Simulation summary

fcc Ru; PBEsol; unit cell volume: 53.48 Å³; number of atoms in the cell: 4; volume per atom: 13.37 Å³
ZnSiN2 (No. 187); PBE+D3(BJ); conventional cell volume (4 atoms): 46.19 Å³
AlGaIn3P5 (No. 8); PBE; unit cell volume: 480.5 Å³; number of formula units Z: 2
TiIrAg2 (P4/mmm); PBEsol; unit cell volume: 62.02 Å³; number of atoms in the cell: 4; volume per atom: 15.51 Å³
Sn4LiNaAs4 (No. 10); PET-MAD-S 1.6 (machine-learned potential); volume of the unit cell (10 atoms): 246.6 Å³
BiAcRa2O6 (No. 87); r²SCANh; cell volume V: 362.0 Å³; number of formula units Z: 2; volume per atom: 18.10 Å³
Si3CGe2 (No. 44); GFN1-xTB (tight binding); unit cell volume: 218.7 Å³; number of formula units Z: 2; volume per atom: 18.23 Å³
TaZrSi (No. 46); vdW-DF2; volume of the conventional unit cell (12 atoms): 222.3 Å³
CoYC (No. 131); r2SCAN; unit cell volume: 183.5 Å³; number of atoms in the cell: 12
lonsdaleite Si; PET-OMAD-S (machine-learned potential); unit cell volume (4 atoms): 80.12 Å³
Ni3CoSi8 (No. 166); GFN1-xTB (tight binding); cell volume V (hexagonal axes): 523.7 Å³; number of atoms in the cell: 36; volume per atom: 14.55 Å³
SnZnAg2La2 (No. 7); r2SCAN; unit cell volume: 301.3 Å³; number of formula units Z: 2; volume per atom: 25.11 Å³
B1 InSe; r²SCAN+D4; cell volume V: 199.0 Å³; number of formula units Z: 4; volume per atom: 24.87 Å³
CNH6F (No. 160); vdW-DF3-opt1; volume of the unit cell (hexagonal axes, 27 atoms): 220.6 Å³
CoLa6As2 (No. 26); r²SCAN+rVV10; unit-cell volume: 497.0 Å³; number of formula units Z: 2
NbTaLi2O6 (No. 146); MACE-MPA-0 (machine-learned potential); unit cell volume (hexagonal axes): 350.7 Å³; number of formula units Z: 3; volume per atom: 11.69 Å³
zinc-blende BeTe; PBEsol; volume of the unit cell: 176.5 Å³; number of formula units Z: 4
Al5CuTi2 (No. 65); PBEsol; unit-cell volume: 236.2 Å³; number of atoms in the cell: 16
GaInAl2 (No. 123); HSE06; unit cell volume (4 atoms): 77.60 Å³; volume per atom: 19.40 Å³
CsNaZrO3 (Cmcm); r²SCAN+rVV10; unit-cell volume: 414.0 Å³; number of atoms in the cell: 24
BeTi3Ge4Sb2 (No. 129); r2SCAN; conventional cell volume: 337.6 Å³; number of atoms in the cell: 20
PbCaTe2 (No. 123); revPBE; cell volume V: 140.8 Å³; number of atoms in the cell: 4
Sr3AsBr3 (Pm-3m); PET-OMat-S (machine-learned potential); unit cell volume: 249.4 Å³; number of formula units Z: 1
GaInCu2O4 (No. 10); revPBE+D3(BJ); cell volume V: 100.7 Å³; number of atoms in the cell: 8; volume per atom: 12.59 Å³